Calculated properties

Formula	Symmetry	System	Method	Remark	Surface energy [J/m2]
SrCrMn2F8 (100) surface	Cmmm	slab thickness = 10.5 Å	AM05	not the ground state; doubtful: it includes the strain energy of another functional's geometry	0.39
InPO4 (indium phosphate)	I-4	(100) facet, slab thickness = 5.2 Å	HSE12s	doubtful: it includes the strain energy of another functional's geometry	0.39
ScPd2In2 (11-20) surface	P-3m1	-	r²SCAN	-	1.19
Ta5N6 (11-20) surface	P63/mcm	-	r²SCAN	-	2.34
Ca3Bi2O (021) surface	Cmcm	-	r2SCAN+rVV10	-	0.74
MgGeSb2 (001) surface	I-42d	-	r2SCAN+rVV10	may be polar	0.68
B2 HfPd (210) surface	-	-	r²SCAN	-	1.85
BeGaB3O7 (001) surface	Pnna	-	r²SCAN	-	1.16
ZrCrMn (12-1) surface	Pm	-	r²SCAN	-	2.07
La3Pt2Ge4	C2/m	(010) surface, 6.5 Å film	PBEsol	-	1.28
BaCaSn6	P4/mmm	(112) surface	r²SCAN	-	0.34
Ta3Nb8SbO28F4 (023) surface	Cmmm	-	r²SCAN	-	1.05